Computed values

[r2SCAN] Y4RhNi (C2/c): cell volume (Z = 4) = 598.7 Å³
[PBEsol] LaYS3 (P3m1): cell volume = 120.0 Å³, number of atoms in the cell = 5, volume per atom = 23.99 Å³
[r2SCAN] Ca3YB24 (Cmmm): cell volume (56 atoms) = 560.0 Å³
[PBE] Cd3ZnTe4 (P-43m): cell volume = 276.5 Å³, number of formula units Z = 1
[PET-OMat-S (machine-learned potential)] Hf2FePdP2 (P-4m2): cell volume = 100.2 Å³, number of formula units Z = 1
[RPBE] LaScO3 (P3m1): cell volume (Z = 1) = 73.26 Å³, volume per atom = 14.65 Å³
[r2SCAN+D4] SbAsS3 (Pna2_1): cell volume = 541.6 Å³, number of formula units Z = 4
[PBEsol] LiNaBi2Te4 (P2/m): cell volume = 242.8 Å³, number of atoms in the cell = 8, volume per atom = 30.36 Å³
[PET-OMat-S+D3(BJ) (machine-learned potential)] Na2ZnCl4 (Cmmm): cell volume (14 atoms) = 325.1 Å³
[r2SCAN+U] Ni9O10 (P-1): cell volume (19 atoms) = 178.8 Å³
[HSE06] Ti4RhCu (Cmmm): cell volume (12 atoms) = 181.9 Å³, volume per atom = 15.16 Å³
[r2SCAN] HfSnS4 (Imma): cell volume (Z = 4) = 563.2 Å³
[r2SCAN+rVV10] C9H6N3O7Tb (P-1): cell volume = 526.2 Å³, number of formula units Z = 2
[r2SCAN+rVV10] Lu2MoO6 (I-42m): cell volume = 240.2 Å³, number of formula units Z = 2, volume per atom = 13.34 Å³
[r2SCAN] BiInO3 (Pcca): cell volume (20 atoms) = 312.2 Å³
[optB86b-vdW] CaCu2Te2 (R-3m): cell volume (hexagonal axes) = 358.8 Å³, number of formula units Z = 3
[r2SCAN] Mg2AlGe2P5 (I-4): cell volume (Z = 8) = 1738 Å³
[PET-OMat-S (machine-learned potential)] CuSe2 (Pa-3): cell volume (12 atoms) = 232.9 Å³, volume per atom = 19.41 Å³
[EAM (force field)] W3Ag (P2/m): cell volume = 133.0 Å³, number of atoms in the cell = 8
[r2SCAN+rVV10] InBi4Se7 (P-3m1): cell volume = 340.4 Å³, number of formula units Z = 1
[PBEsol] IrCo2PtSi4 (Pmmm): cell volume (Z = 1) = 97.40 Å³, volume per atom = 12.18 Å³
[r2SCAN+rVV10] Rb2NaNpS4 (P2/m): cell volume (8 atoms) = 217.4 Å³
[MS0] NaSr2LaSe4 (P2/m): cell volume = 237.1 Å³, number of atoms in the cell = 8, volume per atom = 29.64 Å³
[r2SCAN+rVV10] Nd2BiN2 (I4/mmm): cell volume (Z = 2) = 233.1 Å³
[SOGGA] Ba6Sr2MgCa3 (Imm2): cell volume = 1153 Å³, number of atoms in the cell = 24
[PBEsol] LuIr3B2 (P6/mmm): cell volume (Z = 1) = 78.09 Å³
[MACE-MPA-0 (machine-learned potential)] CuAl5 (Pmmm): cell volume (Z = 1) = 93.29 Å³
[r2SCAN] Hf3Zr3N4O6 (Cm): cell volume = 449.1 Å³, number of formula units Z = 2, volume per atom = 14.04 Å³
[revTPSS] Be3Mn4Si3O12S (P-43n): cell volume (46 atoms) = 569.0 Å³
[PBEsol] ilmenite-type CdGeO3: cell volume (hexagonal axes, 30 atoms) = 342.3 Å³
[SevenNet-0 (machine-learned potential)] Ta2AgPd3 (Pm): cell volume (Z = 1) = 98.47 Å³
[r2SCAN] Sc3IrO7 (C222_1): cell volume (44 atoms) = 495.0 Å³